Computed values

Calculations on L12 yttrium trialuminide with mBEEF yield a unit-cell volume of 75.55 Å³ and a number of atoms in the cell of 4.

Calculations on Cu6Hf2ZrAs6 (P-31m) with r2SCAN yield a cell volume V (Z = 1) of 254.8 Å³.

With PBE, we obtain for beta′-AgZn (Pm-3m, No. 221) a unit cell volume of 32.23 Å³, a number of atoms in the cell of 2 and a volume per atom of 16.11 Å³.

Calculations on Mn2CoGa (F-43m) with PBEsol (remark: doubtful) yield a unit-cell volume (16 atoms) of 181.7 Å³.

With PBEsol, we obtain for Al6Pd5 (C2/m, No. 12) (remark: doubtful: it relaxed to a cell whose proportions differ from the given one's by over 8%) a volume of the unit cell (22 atoms) of 325.8 Å³.

Calculations on MoRu (P-6m2, No. 187) with r2SCAN yield a volume of the unit cell of 29.05 Å³ and a number of formula units Z of 1.

Calculations on BiLi4Mn3O8 (R-3m, No. 166) with PBE+U yield a unit cell volume (hexagonal axes) of 514.6 Å³ and a number of formula units Z of 3.

With PET-OMat-S (machine-learned potential), we obtain for Bi2GeSeTe3 (Imm2, No. 44) a conventional cell volume (Z = 2) of 494.6 Å³.

With r2SCAN, we obtain for Mo2NiB2 (Immm) a unit cell volume of 102.1 Å³ and a number of atoms in the cell of 10.

Calculations on AsGa5InSb5 (Pmm2, No. 25) with LDA yield a unit cell volume (Z = 1) of 333.4 Å³.

With AM05, we obtain for K2CuFeH6 (P4/mmm) a volume of the conventional unit cell of 108.8 Å³ and a number of formula units Z of 1.

With mBEEF, we obtain for As2La3S (P-3m1, No. 164) a unit cell volume (6 atoms) of 168.7 Å³.

Calculations on CuGeLu (P6_3mc, No. 186) with PBEsol yield a cell volume V of 103.2 Å³ and a number of formula units Z of 2.

With rev-vdW-DF2, we obtain for Si2Zr3 (P4/mbm, No. 127) a volume of the conventional unit cell (10 atoms) of 185.4 Å³ and a volume per atom of 18.54 Å³.

With PBE, we obtain for GePb (F-43m, No. 216) a conventional cell volume of 265.5 Å³ and a number of formula units Z of 4.

With vdW-DF3-opt2, we obtain for CuInPd2 (P4/mmm, No. 123) a unit cell volume of 61.03 Å³ and a number of formula units Z of 1.